Simulation summary

PET-OMAD-S (machine-learned potential) gives CSi5 [I-4m2, No. 119] a unit cell volume (Z = 2) of 196.2 Å³ and a volume per atom of 16.35 Å³.

r2SCAN predicts that SrZrO3 [Imma, No. 74] has a unit cell volume (Z = 4) of 310.5 Å³.

PET-OMat-S (machine-learned potential) predicts that ZnSe has a unit cell volume of 189.1 Å³ and a number of formula units Z of 4.

r2SCAN gives Mn3Ir4 [Cmcm, No. 63] a unit cell volume (Z = 4) of 383.6 Å³.

optB88-vdW predicts that In2SnSTe2 [P3m1] has a unit cell volume (Z = 1) of 176.9 Å³.

r2SCAN+rVV10 predicts that Ba2LaYSnOS2 [P4/nmm, No. 129] has a unit cell volume of 453.4 Å³ and a number of atoms in the cell of 16.

PBEsol predicts that LaLu2Pt2 [Pnma, No. 62] has a unit cell volume (20 atoms) of 480.8 Å³.

HSE06 predicts that Sc4FeCoSi2Ge2 [Cm] has a unit cell volume of 326.1 Å³, a number of formula units Z of 2 and a volume per atom of 16.30 Å³.

PBEsol gives HgCd7S6Te2 [P3m1] a unit cell volume of 433.7 Å³ and a number of atoms in the cell of 16.

HSE06 predicts that MgCu2GeSeTe3 [Cm] has a unit cell volume of 434.1 Å³ and a number of atoms in the cell of 16.

SevenNet-l3i5 (machine-learned potential) predicts that VIr7 [P-6m2, No. 187] has a unit cell volume (8 atoms) of 114.8 Å³ and a volume per atom of 14.35 Å³.

PET-OMAD-S (machine-learned potential) gives GeSb2Se2Te2 [R-3m, No. 166] a unit cell volume (hexagonal axes, Z = 3) of 543.1 Å³.

r2SCAN gives TaCuAlH [P4/nmm, No. 129] a unit cell volume (8 atoms) of 90.88 Å³ and a volume per atom of 11.36 Å³.

r2SCAN predicts that MgZrPd2Bi2 [I-42d] has a unit cell volume (Z = 4) of 543.1 Å³ and a volume per atom of 22.63 Å³.

PBEsol gives KNaSn2O3 [P1] a unit cell volume (Z = 2) of 278.7 Å³ and a volume per atom of 19.91 Å³.

r2SCAN+rVV10 gives CrBrCl [Pmn2_1, No. 31] a unit cell volume of 145.5 Å³ and a number of atoms in the cell of 6.

PBEsol gives CdSn4Se5 [I4/mmm, No. 139] a unit cell volume (Z = 2) of 511.8 Å³ and a volume per atom of 25.59 Å³.

r2SCAN gives Mg4In5Ga [P4/mmm] a unit cell volume of 225.4 Å³, a number of formula units Z of 1 and a volume per atom of 22.54 Å³.

HSE06 predicts that L12 Pt3Co has a unit cell volume of 58.53 Å³ and a number of formula units Z of 1.

PBEsol gives CuAgHgSiSe2Te2 [Aem2] a unit cell volume (32 atoms) of 836.8 Å³ and a volume per atom of 26.15 Å³.

PW91 predicts that In2Ga3Sb5 [R3m, No. 160] has a unit cell volume (hexagonal axes) of 989.9 Å³, a number of formula units Z of 3 and a volume per atom of 33.00 Å³.

r2SCAN+U+rVV10 predicts that V2OBr3 [P2_1/m, No. 11] has a unit cell volume (Z = 2) of 266.5 Å³ and a volume per atom of 22.21 Å³.

SCAN+rVV10 predicts that LuNbN2 [P6_3/mmc, No. 194] has a unit cell volume of 92.38 Å³, a number of atoms in the cell of 8 and a volume per atom of 11.55 Å³.

r2SCAN predicts that Ti5Fe4Al [P4/mmm, No. 123] has a unit cell volume (10 atoms) of 139.9 Å³.

r2SCAN predicts that ordered Na0.5Li0.5N3 [P-1, No. 2] has a unit cell volume of 98.56 Å³ and a number of atoms in the cell of 8.

r2SCAN predicts that YPt2Cu2 [I4/mmm, No. 139] has a unit cell volume of 172.1 Å³ and a number of formula units Z of 2.

LDA gives HfZr2Se6 [Immm, No. 71] a unit cell volume (18 atoms) of 396.1 Å³ and a volume per atom of 22.01 Å³.

PBEsol predicts that In3B2NAs4 [R3m, No. 160] has a unit cell volume (hexagonal axes) of 575.9 Å³ and a number of formula units Z of 3.

vdW-DF-cx predicts that YCo2Al2 [I4/mmm, No. 139] has a unit cell volume of 156.7 Å³ and a number of atoms in the cell of 10.

LDA predicts that YAlCO [R-3m] has a unit cell volume (hexagonal axes, 24 atoms) of 306.8 Å³.

r2SCAN gives RhSn4 [I4_1/acd, No. 142] a unit cell volume (40 atoms) of 928.8 Å³.

MS-B86bl predicts that ordered W0.75Mo0.25 [Pm-3n, No. 223] has a unit cell volume (8 atoms) of 127.9 Å³ and a volume per atom of 15.98 Å³.